Compound  Symmetry  Method  Net moment [μB/formula unit]
monoclinic PdPbF5  C2/c, #15  r2SCAN meta-GGA  0.00
hexagonal Mn3CrSc2  P6_3/mmc, #194  r2SCAN meta-GGA  0.00
triclinic WNaB3O8  P1, #1  r2SCAN meta-GGA  0.00
monoclinic Al2ThLa  P2_1/m, #11  r2SCAN meta-GGA  1.18
orthorhombic NiSrO2  Pmmm, #47  r2SCAN+U  0.00
TiAl2Ge  I4/mmm  r2SCAN meta-GGA  0.00
tetragonal Ag2KAsO4  I-42m, #121  HSEsol  0.00
tetragonal AlNbCo2  P4/mmm, #123  r2SCAN meta-GGA  0.00